Simulation summary

According to r2SCAN, Er1 P1 S1 (Pnma, no. 62) has an EFG Vzz (P) of -11.3 ×10²¹ V/m² and a ηQ(P) of 0.56.

According to r2SCAN, Cu1 Ni4 Rh4 (I4/mmm, no. 139) has an EFG Vzz (Ni) of -0.87 ×10²¹ V/m², a ηQ(Ni) of 0.98, a magnitude of CQ(Ni) of 3.43 MHz, a highest nuclear quadrupole resonance frequency of nickel of 1.97 MHz, an EFG Vzz (Rh) of 1.46 ×10²¹ V/m² and a ηQ(Rh) of 0.21.